DFT-PBEsol predicts that a neutral Al vacancy (V_Al) (8-fold site) in Al3CoRu2 (P4/mmm, tetragonal) (relative to the pure elements, supercell of 24 atoms) has an E_form of 4.6 eV.
DFT-r2SCAN gives TaGe (Pnma, orthorhombic) a logarithmically averaged phonon energy ħω_log of 7.0 meV, a defect-free London length λL with the r2SCAN functional of 78 nm, an intrinsic coherence length ξ0 from r²SCAN of 17 nm, a superconducting gap variation over the Fermi surface (r2SCAN) of 35 % and a λep⟨(ħω)²⟩ with the r²SCAN functional of 192 meV².
DFT-r2SCAN gives Os2CeSi2 (I4/mmm, tetragonal) a shear modulus of 91.3 GPa, a modulus of elasticity of 229 GPa, a Poisson's ratio σ of 0.25, a volumetric mass density of 11.1 g/cm3, a bulk modulus B of 153 GPa and an elastic anisotropy index Aᵁ of 0.20.
DFT-r2SCAN predicts that Si7C (Pm, monoclinic) has a lowest q = 0 optical phonon frequency ν_opt (minus sign if imaginary) of 98.64 1/cm.
r2SCAN+rVV10 predicts that 1L SnS/AuAl2 (111) (remark: the sheet didn't stay whole) has an ideal work of separation (unrelaxed) of 1.21 J m⁻², a vertical separation dz at the interface of 2.42 Å and a WF of the contact of 4.45 eV.
DFT-HSE06 predicts that In at the Cd position (In_Cd) in Cd2MgSe2S (Cmc21, orthorhombic) (remark: further charges may be stable) has a (+/0) thermodynamic transition level above the valence band edge of 2.43 eV and a (+/0) thermodynamic transition level below the conduction band edge of 0.04 eV.
DFT-HSE06 predicts that the complex formed by a Cu interstitial and C at the O position (Cu_i–C_O) in alpha-quartz SiO2 (P3221, trigonal) (remark: C_O–Cu_i(+3) may not be converged; the host may rearrange around C_O–Cu_i(+3)) has a total magnetization for charge state q = +3 of 0 μB.
r2SCAN+rVV10 with HSE06 band edges gives In on Cd's site in Cu2CdGeTeSe3 (Cm) (in the growth that favours it most) (remark: further charges may be stable) a defect formation energy ΔHD,q (q = +1, EF = EV) of -0.08 eV and a defect formation energy ΔHD,q (q = 0, EF = EV) of 0.71 eV.
DFT-r2SCAN gives Al5Pt3Mg2 (Cmc21, orthorhombic) a Fermi-level DOS projected onto Pt 5d orbitals (per eV per Pt atom) of 0.16 and a Fermi-level DOS projected onto Al 3p orbitals (per eV per Al atom) of 0.36.
DFT-r2SCAN predicts that Ti6C2N (P42/mnm, tetragonal) has a relative increase in electrical resistivity with temperature at 300 K of 0.44 % per K, a specific electrical resistance at 77 K of 2.0 micro-ohm cm, a 300 K resistivity of a 8 nm line along the most conductive of the three axes of 31 micro-ohm cm, a current-weighted MFP at 300 K of 4.8 nm, a Drude relaxation time at 300 K of 13 fs and a carrier thermal conductivity at 300 K according to the Wiedemann–Franz law of 27 W/(m K).
DFT-r2SCAN predicts that Pd3Tc on amorphous SiO2 (remark: a learned potential made the glass) has an effective metal work function of 4.543 eV, a vacuum work function of the separated metal slab of 4.689 eV and a work of separation W_sep without relaxation of 0.381 J m⁻².
rev-vdW-DF2 predicts that TiMo3Te8 (C2/m, monoclinic) has a formation energy from the elements of -0.3 eV per atom.
r2SCAN+rVV10 shifted to the HSE06 gap predicts that Bi2SbS4I (C2/m, monoclinic) has a n(589 nm) at 11° from c of 4.06, a b-axis refractive index at 589 nm of 4.88 and a refractive index n at 13° from [100] (λ = 589 nm) of 4.86.
DFT-r2SCAN predicts that Ta2NiP (P21/m) has an unscreened plasma energy of the conduction electrons of 3.65 eV, a minimum unscreened plasma energy over polarizations of 2.95 eV, a lowest-energy plasmon of 21.16 eV, a fraction of incident sunlight absorbed by an opaque specimen of 46 %, a T_vis of a 10 nm film of 22 % and an energy width ΔE of the hyperbolic window of 0.00 eV.
DFT-r2SCAN gives SnHf2B (P63/mmc, hexagonal) a formation energy from the elements of -0.6 eV per atom.
rev-vdW-DF2 gives SiP2O6F2 (P-3, trigonal) ((0001)-plane biaxial strain: -1.5%) an electron effective mass m* of 0.56 m₀.